Calculated properties

Compound & Space group & Case & Functional & Remark & Result \\
\hline
α-quartz silicon(IV) oxide & No. 154 & substitutional arsenic impurity at the silicon site & HSE06 & shallow levels aren't counted & highest stable charge 1 e; lowest stable charge -1 e \\
monoclinic zirconium(IV) oxide & No. 14 & complex formed by a substitutional strontium impurity at the zirconium site and a substitutional fluorine impurity at the oxygen site & HSE06 & the host may rearrange around F_O–Sr_Zr(+2); shallow levels aren't counted & highest stable charge 2 e \\
4H-carborundum & - & complex formed by interstitial nitrogen and interstitial nitrogen & HSE06 & the host may rearrange around N_i–N_i(+2); shallow levels aren't counted & highest stable charge 2 e \\
monoclinic gallium sesquioxide & - & complex formed by interstitial hydrogen and a substitutional tin impurity at the gallium site & HSE06 & shallow levels aren't counted & highest stable charge 2 e; lowest stable charge 0 e \\
cubic yttrium sesquioxide & - & substitutional fluorine impurity at the oxygen site & HSE06 & shallow levels aren't counted & highest stable charge 1 e; lowest stable charge -1 e \\
alpha-aluminum(III) oxide & No. 167 & complex formed by a substitutional lanthanum impurity at the aluminum site and a substitutional carbon impurity at the aluminum site & HSE06 & C_Al–La_Al(+3) may not be converged; the host may rearrange around C_Al–La_Al(+3); shallow levels aren't counted & highest stable charge 3 e \\
wurtzite AlN & P63mc & B on Al's site next to Hf on Al's site & HSE06 & shallow levels aren't counted & highest stable charge 2 e; lowest stable charge -1 e \\
BN (boron nitride) & No. 216 & complex formed by interstitial hydrogen and a substitutional carbon impurity at the nitrogen site & HSE06 & shallow levels aren't counted & highest stable charge 0 e; lowest stable charge -2 e \\
zircon-type hafnium(IV) silicate & - & complex formed by a vacant oxygen site and a substitutional aluminum impurity at the silicon site & HSE06 & shallow levels aren't counted & highest stable charge 2 e; lowest stable charge -3 e \\